Mg on Ga's site in Cu2InGaS4 (I-4) was studied in r²SCAN with HSE06 band edges, where its (0/-) level relative to the valence band maximum equals 0.08 eV and its (0/-) level's depth below the conduction band minimum equals 1.59 eV. Within HSE06, an indium-on-phosphorus antisite in WZ InP is found to have a (-/2-) level relative to the valence band maximum of 1.37 eV and a (-/2-) level's depth below the conduction band minimum of 0.10 eV.